Calculated properties

formula & symmetry & functional & remark & magnetic moment [μB/formula unit] \\
\hline
trigonal Cu2Ge3Te2I4 & P-3m1, no. 164 & DFT (r2SCAN) & - & 0.00 \\
orthorhombic Ta2TlCsO6 & Imma, no. 74 & DFT (r2SCAN) & - & 0.00 \\
Ba2Pd5Au12 & R-3m & DFT (r2SCAN) & - & 0.00 \\
tetragonal TiCu4S4 & I-42m, no. 121 & r²SCAN+rVV10 & - & 0.00 \\
tetragonal Mo3Gd2O12 & - & DFT (r2SCAN) & the magnetic order is undecided & 0.00 \\
BiPtCl & P4/nmm & r²SCAN+rVV10 & - & 0.00 \\
trigonal Y2CF2 & P-3m1, no. 164 & r²SCAN+rVV10 & - & 0.00 \\
trigonal CrTaN2 & P3m1, no. 156 & hybrid DFT (HSE06) & another spin order may be lower & 1.66 \\